Calculated properties

According to r²SCAN, Cu2GaZr2 (Immm, no. 71) has a magnetisation of 0.16 T and a spin polarisation at Fermi level of 23 %.

According to r²SCAN, C4Cr4Y (I4/m, no. 87) has a magnetisation of 0.43 T and a spin polarisation at Fermi level of 40 %.